Computed values

At the a learned potential, harmonic, at constant volume, on a structure that the potential relaxed and DFT didn't level, P8Cl in C2/m shows a harmonic heat capacity at 298 K by a learned potential of 187.2 J/(mol K).